- Sc2HfAl (P4/mmm): r2SCAN shortest Hf–Al bond length 3.08 Å, shortest Sc–Sc distance 3.08 Å
- Ta2VRu3 (#65): r2SCAN shortest V–Ru bond length 2.53 Å, shortest Ta–Ru bond length 2.68 Å
- MgRh4B4 (#137): r2SCAN shortest B–B distance 1.84 Å, shortest Rh–B bond length 2.15 Å, shortest Mg–Rh bond length 2.80 Å
- Hf2TaFe (#123): r2SCAN shortest Hf–Fe bond length 2.72 Å, shortest Hf–Ta bond length 3.02 Å
- ScPdCu (#63): r2SCAN shortest Cu–Cu distance 2.56 Å, shortest Pd–Cu bond length 2.63 Å, shortest Sc–Pd bond length 2.74 Å
- AgPSe (#62): r2SCAN shortest P–Se bond length 2.24 Å, shortest Ag–P bond length 2.40 Å
- Fr3Rb(TeO3)2 (#164): r2SCAN+rVV10 shortest Te–O bond length 1.86 Å, shortest Rb–O bond length 2.82 Å, shortest Fr–O bond length 3.15 Å
- Rh2IrGa8 (#12): r2SCAN shortest Ir–Ga bond length 2.48 Å, shortest Ga–Ga distance 2.54 Å, shortest Rh–Ga bond length 2.60 Å
- Ca2Cu4Zn3Al (#115): r2SCAN shortest Cu–Zn bond length 2.44 Å, shortest Cu–Al bond length 2.50 Å, shortest Ca–Cu bond length 3.11 Å
- Ba2Cd(BO3)2 (C2/m): r2SCAN shortest B–O bond length 1.38 Å, shortest Cd–O bond length 2.27 Å, shortest Ba–O bond length 2.76 Å
- NiSn3(PO4)4 (Pm): r2SCAN+U shortest P–O bond length 1.49 Å, shortest Ni–O bond length 1.99 Å, shortest Sn–O bond length 2.00 Å
- Zr5TaRu6 (Immm): r2SCAN shortest Ta–Ru bond length 2.76 Å, shortest Zr–Ru bond length 2.77 Å
- Cs2SiTeSeS (#12): r2SCAN+rVV10 shortest Si–S bond length 2.21 Å, shortest Si–Se bond length 2.22 Å, shortest Si–Te bond length 2.46 Å, shortest Cs–Se bond length 3.54 Å
- LaBePuN3 (#2): r2SCAN shortest Be–N bond length 1.64 Å, shortest Pu–N bond length 2.24 Å, shortest La–N bond length 2.54 Å
- ZnVF5 (#14): r2SCAN+U shortest V–F bond length 1.88 Å, shortest Zn–F bond length 1.94 Å
- MgSiP2 (#33): r2SCAN shortest Si–P bond length 2.24 Å, shortest Mg–P bond length 2.53 Å
- FrSc(CO3)2 (#15): r2SCAN shortest C–O bond length 1.28 Å, shortest Sc–O bond length 2.04 Å, shortest Fr–O bond length 3.09 Å
- Ba3Ag2As4 (#12): r2SCAN+rVV10 shortest Ag–As bond length 2.57 Å, shortest As–As distance 2.57 Å, shortest Ba–As bond length 3.35 Å
- ScMgGa4 (#71): r2SCAN shortest Ga–Ga distance 2.54 Å, shortest Mg–Ga bond length 2.86 Å, shortest Sc–Ga bond length 2.93 Å
- Rb3ThPu2S6 (#12): r2SCAN+rVV10 shortest Th–S bond length 2.81 Å, shortest Pu–S bond length 2.86 Å, shortest Rb–S bond length 3.32 Å
- NaBa4Sb3O (#140): r2SCAN+rVV10 shortest Ba–O bond length 2.54 Å, shortest Sb–Sb distance 2.91 Å, shortest Na–Sb bond length 3.43 Å, shortest Ba–Sb bond length 3.56 Å
- YNiSiC (#129): r2SCAN shortest Si–C bond length 1.79 Å, shortest Ni–Si bond length 2.29 Å, shortest Y–C bond length 2.40 Å
- SrPtTe (P63/mmc): r2SCAN+rVV10 shortest Pt–Te bond length 2.65 Å, shortest Sr–Pt bond length 3.41 Å
- Ba2AuZn (#123): r2SCAN shortest Ba–Au bond length 3.46 Å, shortest Ba–Zn bond length 3.52 Å